First-principles data

* PtF4 in Fdd2, self-trapped hole: r2SCAN meta-GGA E_trap 0.10 eV, Et − Ev 0.26 eV, energy cost of the lattice distortion 0.16 eV
* BaMo4O8(PO4)2 in I-42m, self-localized hole: r2SCAN meta-GGA E_trap 0.81 eV, Et − Ev 1.81 eV, energy cost of the lattice distortion 1.00 eV
* CaAlTaO5 in C2/c, self-localized hole: r2SCAN meta-GGA E_trap 1.01 eV, Et − Ev 2.64 eV, energy cost of the lattice distortion 1.63 eV
* KH3Se2O8 in P21/c, self-localized hole: r2SCAN meta-GGA E_trap 1.46 eV, Et − Ev 3.35 eV, energy cost of the lattice distortion 1.89 eV
* SrMg2Sb2 in P-3m1, self-trapped hole: r2SCAN+rVV10 (remark: no self-trapped carrier was found) E_trap 0.00 eV
* Mg6TiO8 in Fm-3m, electron trapped by its own lattice distortion: r2SCAN meta-GGA E_trap 0.86 eV, level position below the CBM 1.91 eV, energy cost of the lattice distortion 1.05 eV
* rhombohedral double perovskite Ba2BiSbO6, self-localized hole: r2SCAN meta-GGA (remark: no self-trapped carrier was found) E_trap 0.00 eV
* CsTa3O6(SeO3)2 in P-3m1, self-trapped hole: r2SCAN meta-GGA E_trap 0.84 eV, Et − Ev 2.24 eV, energy cost of the lattice distortion 1.40 eV
* TlHCO2 in Pnna, self-trapped electron: r2SCAN meta-GGA E_trap 0.49 eV, level position below the CBM 1.52 eV, energy cost of the lattice distortion 1.03 eV, hopping activation energy Ea 0.04 eV
* Hf2ZrPt4Sb4 in I-42m, self-trapped hole: r2SCAN meta-GGA (remark: no self-trapped carrier was found) E_trap 0.00 eV
* shandite-type Co3InSnS2, electron trapped by its own lattice distortion: r2SCAN meta-GGA (remark: no self-trapped carrier was found) E_trap 0.00 eV
* HgBeS2 in Pna21, self-trapped electron: r2SCAN meta-GGA (remark: no self-trapped carrier was found) E_trap 0.00 eV